Calculated properties

HgMg$_{2}$SeTe$_{2}$ (space group #119); PBEsol+D3; unit-cell volume: 371.1 Å³; number of atoms in the cell: 12
WNb$_{3}$Te$_{2}$S$_{2}$Se$_{4}$ (space group #6); r²SCAN+rVV10; volume of the conventional unit cell (12 atoms): 272.0 Å³
Zr$_{2}$CO$_{6}$ (space group #2); r²SCAN+rVV10; unit cell volume: 890.6 Å³; number of formula units Z: 8; volume per atom: 12.37 Å³
La$_{2}$Sr$_{2}$O$_{2}$Te$_{3}$ (space group #12); SevenNet-l3i5 (machine-learned potential); conventional cell volume (Z = 2): 541.0 Å³
PdCaSrBa$_{2}$ (space group #123); DFT (r2SCAN); cell volume: 235.9 Å³; number of atoms in the cell: 5
Bi$_{2}$YBa$_{3}$O$_{9}$ (space group #164); DFT (r2SCAN); volume of the conventional unit cell (15 atoms): 243.5 Å³
Al$_{3}$PdSr$_{3}$Ge$_{2}$ (space group #189); DFT (r2SCAN); unit cell volume: 207.6 Å³; number of formula units Z: 1
InGe$_{3}$P (space group #44); r²SCAN+rVV10; volume of the unit cell: 475.6 Å³; number of formula units Z: 4; volume per atom: 23.78 Å³